Interstitial H in BaPbF6 [R-3] (in the growth that favours it most) was studied in r2SCAN with HSE06 band edges, where its energy of defect formation with the Fermi level at the gap centre equals 0.15 eV.
Rb_i in Rb2PtCl6 [Fm-3m, no. 225] (under the most favorable growth conditions for the defect) was studied in r2SCAN+rVV10 with HSE06 band edges (remark: further charges may be stable), where its energy of defect formation with the Fermi level at the gap centre equals 1.85 eV.
Pm on Hf's site in Hf3SnO8 [P2] (site 1c at 0.5 0.5 0, in the growth that favours it most) was studied in r2SCAN with HSE06 band edges, where its energy of defect formation with the Fermi level at the gap centre equals 1.06 eV.
Sn_In in ordered In0.5Al0.5N [Pmc2_1, no. 26] (equilibrated with the crystal's decomposition phases) was studied in r2SCAN with HSE06 band edges, where its energy of defect formation with the Fermi level at the gap centre equals -0.37 eV.
Te_Se in Y2TeSe2 [Immm, no. 71] (under the most favorable growth conditions for the defect) was studied in r2SCAN+rVV10 with HSE06 band edges, where its energy of defect formation with the Fermi level at the gap centre equals 0.13 eV.
V_O in β-CaB4O7 (under growth conditions most conducive to the defect, on the 2a site at (0, 0.78, 0.6)) was studied in r2SCAN with HSE06 band edges, where its energy of defect formation with the Fermi level at the gap centre equals 2.43 eV.
Within r2SCAN with HSE06 band edges, v_N in KC3O4N3 [C2/m, no. 12] (8j site at (0.11, 0.26, 0.79), in equilibrium with the host's decomposition products) is found to have an energy of defect formation with the Fermi level at the gap centre of 0.88 eV.
Within r2SCAN+rVV10 with HSE06 band edges, N_Se in SiSeS [C2/m, no. 12] (under the most favorable growth conditions for the defect) (remark: further charges may be stable) is found to have an energy of defect formation with the Fermi level at the gap centre of 2.28 eV.
Li_i in Li2CN2 [I4/mmm, no. 139] (under the most favorable growth conditions for the defect) was studied in r2SCAN with HSE06 band edges (remark: further charges may be stable), where its energy of defect formation with the Fermi level at the gap centre equals 0.14 eV.
Mn_Sn in ilmenite MgSnO3 (under the most favorable growth conditions for the defect) was studied in r2SCAN with HSE06 band edges, where its energy of defect formation with the Fermi level at the gap centre equals 0.42 eV.
H_i in Cu3PSe3S [Cm, no. 8] (under the most favorable growth conditions for the defect) was studied in r2SCAN with HSE06 band edges, where its energy of defect formation with the Fermi level at the gap centre equals 1.64 eV.
Within r2SCAN with HSE06 band edges, v_La in H-LaBO3 (under the most favorable growth conditions for the defect) (remark: further charges may be stable) is found to have an energy of defect formation with the Fermi level at the gap centre of 0.68 eV.
Li vacancy in LiAuF4 [C2/c] (in the growth that favours it most) was studied in r2SCAN with HSE06 band edges (remark: further charges may be stable), where its energy of defect formation with the Fermi level at the gap centre equals 0.46 eV.
Within r2SCAN with HSE06 band edges, In_Cd in AgCd2AlS4 [I-42m, no. 121] (under the most favorable growth conditions for the defect) (remark: further charges may be stable) is found to have an energy of defect formation with the Fermi level at the gap centre of -0.01 eV.
Within r2SCAN with HSE06 band edges, H_i in K2Cd(SeO3)2 [R-3m, no. 166] (under the most favorable growth conditions for the defect) (remark: further charges may be stable) is found to have an energy of defect formation with the Fermi level at the gap centre of 1.34 eV.
Within r2SCAN+rVV10 with HSE06 band edges, Se vacancy in Ag2CdSiTeSe3 [Cm] (site 2a at 0.85 0 0.7, in the growth that favours it most) is found to have an energy of defect formation with the Fermi level at the gap centre of 1.30 eV.
Interstitial H in Cu2HgGeSeS3 [Cm] (in the growth that favours it most) was studied in r2SCAN with HSE06 band edges, where its energy of defect formation with the Fermi level at the gap centre equals 1.31 eV.
Interstitial S in 1T-PtS2 [P-3m1] (in the growth that favours it most) was studied in r2SCAN+rVV10 with HSE06 band edges (remark: further charges may be stable), where its energy of defect formation with the Fermi level at the gap centre equals 1.97 eV.
Al_Si in olivine-type Mg2SiS4 (under the most favorable growth conditions for the defect) was studied in r2SCAN with HSE06 band edges (remark: further charges may be stable), where its energy of defect formation with the Fermi level at the gap centre equals -0.22 eV.
Within r2SCAN with HSE06 band edges, C_O in 9R-BaSiO3 (lattice site 9e (0.5, 0, 0), growth environment where the defect forms most readily) (remark: further charges may be stable) is found to have an energy of defect formation with the Fermi level at the gap centre of 3.08 eV.
Within r2SCAN with HSE06 band edges, Se_i in Ta2Pd3Se8 [Pbam, no. 55] (under the most favorable growth conditions for the defect) is found to have an energy of defect formation with the Fermi level at the gap centre of 1.15 eV.
Within r2SCAN+rVV10 with HSE06 band edges, Cl_S in Rb2Pt3S4 [Fmmm, no. 69] (under the most favorable growth conditions for the defect) is found to have an energy of defect formation with the Fermi level at the gap centre of 2.65 eV.
Within r2SCAN with HSE06 band edges, Ni_In in AgBi2InS5 [Cmc2_1, no. 36] (under the most favorable growth conditions for the defect) is found to have an energy of defect formation with the Fermi level at the gap centre of 0.41 eV.
Within r2SCAN with HSE06 band edges, v_O in ordered Mg0.75Hg0.25O [Cmmm, no. 65] (Wyck. 4h, x/a = 0.22, y/b = 0, z/c = 0.5, μi fixed by equilibrium with the decomposition phases) (remark: further charges may be stable) is found to have an energy of defect formation with the Fermi level at the gap centre of 1.55 eV.